Within r²SCAN+rVV10, BaEuI2F2 (P4mm) is found to have a unit-cell volume (Z = 1) of 161.0 Å³. Ca3TiOS4 (Cm) was studied in r²SCAN, where its unit cell volume (144 atoms) equals 2969 Å³. Within rVV10, PbB$_{2}$O$_{3}$F$_{2}$ (P31m, #157) is found to have a unit cell volume of 85.13 Å³ and a number of atoms in the cell of 8. Within rVV10, HfMoSe2Te2 (P3m1) is found to have a unit-cell volume (6 atoms) of 156.1 Å³ and a volume per atom of 26.02 Å³. Within PET-MAD-S 1.6+D3(BJ) (machine-learned potential), ordered MoS$_{1.5}$Te$_{0.5}$ (P2$_{1}$/m, #11) is found to have a unit cell volume (12 atoms) of 239.6 Å³. Within r²SCAN+rVV10, BiSbAs$_{2}$ (R3m, #160) is found to have a unit cell volume (hexagonal axes, Z = 3) of 338.7 Å³. Within PW91, δ-Al$_{3}$Ni$_{2}$ (P-3m1, #164) is found to have a unit cell volume of 69.44 Å³, a number of formula units Z of 1 and a volume per atom of 13.89 Å³. Within PET-OMat-S (machine-learned potential), SrMgPdSi$_{2}$ (F222, #22) is found to have a cell volume (20 atoms) of 400.8 Å³ and a volume per atom of 20.04 Å³.